{"compound": "orthorhombic CrV2C2", "space_group": "Cmc21", "method": "GGA-PBEsol", "volume of the unit cell [Å³]": 186.1, "number of formula units Z": 4, "volume per atom [Å³]": 9.306}
{"compound": "trigonal Nb2Zr6BaSb4S24", "space_group": "P-31m", "method": "r²SCAN", "volume of the conventional unit cell (37 atoms) [Å³]": 1093}
{"compound": "TiMoS4", "space_group": "Pm", "method": "optB88-vdW", "unit cell volume [Å³]": 112.1, "number of atoms in the cell": 6, "volume per atom [Å³]": 18.69}
{"compound": "hexagonal Cd7Ti2B2", "space_group": "P-6m2", "method": "r²SCAN", "cell volume V [Å³]": 191.7, "number of atoms in the cell": 11}
{"compound": "Ni8GaGe2", "space_group": "Immm", "method": "HSE", "conventional cell volume [Å³]": 253.9, "number of atoms in the cell": 22}
{"compound": "orthorhombic W6V5Ti", "space_group": "Immm", "method": "r²SCAN", "volume of the conventional unit cell [Å³]": 351.3, "number of formula units Z": 2}
{"compound": "alpha-PbO2-type TiO2", "method": "Buckingham (force field)", "unit cell volume (Z = 4) [Å³]": 120.1}
{"compound": "Ba2Ag6In", "space_group": "P-3m1", "method": "TM", "conventional cell volume (9 atoms) [Å³]": 215.7}
{"compound": "C9H12CuN2O7", "space_group": "P-1", "method": "r2SCAN+rVV10", "cell volume V (Z = 2) [Å³]": 569.2}
{"compound": "tetragonal TiSc2As3", "space_group": "I4/mmm", "method": "PET-OMat-S (machine-learned potential)", "volume of the unit cell (12 atoms) [Å³]": 234.0}
{"compound": "tetragonal MgO2", "space_group": "P42/mnm", "method": "GGA-PBE", "unit cell volume (Z = 2) [Å³]": 70.75, "volume per atom [Å³]": 11.79}
{"compound": "tetragonal CaBaTe2", "space_group": "P4/mmm", "method": "BLYP", "unit cell volume [Å³]": 163.1, "number of formula units Z": 1, "volume per atom [Å³]": 40.77}
{"compound": "rhombohedral GaAl2ScO6", "space_group": "R3", "method": "r²SCAN", "conventional cell volume (hexagonal axes, 30 atoms) [Å³]": 287.2, "volume per atom [Å³]": 9.572}
{"compound": "trigonal Zn2CaSe3", "space_group": "P3m1", "method": "r²SCAN", "unit-cell volume [Å³]": 158.1, "number of formula units Z": 1}
{"compound": "orthorhombic ScLaO3", "method": "GGA-PBEsol", "volume of the conventional unit cell (20 atoms) [Å³]": 262.1}
{"compound": "tetragonal BiMgBaCl", "space_group": "P4/nmm", "method": "RPBE", "unit cell volume (Z = 2) [Å³]": 312.5, "volume per atom [Å³]": 39.06}
{"compound": "cubic PtFe", "space_group": "Pm-3m", "method": "GGA-PBE", "remark": "not the ground state", "cell volume V [Å³]": 28.54, "number of formula units Z": 1}
{"compound": "Ni4Al3", "space_group": "I4/mmm", "method": "PET-OMat-S (machine-learned potential)", "unit cell volume (Z = 2) [Å³]": 170.2}
{"compound": "orthorhombic BiBaN", "space_group": "Pmmn", "method": "r2SCAN+rVV10", "unit cell volume (Z = 2) [Å³]": 154.7}
{"compound": "hexagonal ScLuB4", "space_group": "P6/mmm", "method": "r²SCAN", "unit cell volume [Å³]": 63.48, "number of atoms in the cell": 6, "volume per atom [Å³]": 10.58}
{"compound": "rhombohedral SnZnO3", "space_group": "R3m", "method": "GGA-PBEsol", "volume of the unit cell (hexagonal axes) [Å³]": 177.7, "number of formula units Z": 3, "volume per atom [Å³]": 11.85}
{"compound": "monoclinic VNbZrN3", "space_group": "Cm", "method": "PET-OMAD-S (machine-learned potential)", "conventional cell volume (12 atoms) [Å³]": 124.9, "volume per atom [Å³]": 10.41}
{"compound": "monoclinic TiSiO4", "space_group": "P2", "method": "MACE-MPA-0 (machine-learned potential)", "volume of the conventional unit cell (Z = 3) [Å³]": 299.9}
{"compound": "rhombohedral Al4InN2Sb3", "space_group": "R3m", "method": "PET-OMat-S (machine-learned potential)", "cell volume V (hexagonal axes) [Å³]": 672.7, "number of atoms in the cell": 30}